Computed values

| formula | symmetry | system | method | E_f [eV] |
|---|---|---|---|---|
| Y3Co2Ge3 | Cmcm | neutral Ge vacancy, site 8f at 0 0.12 0.04, Ge-rich | DFT-r2SCAN | 2.83 |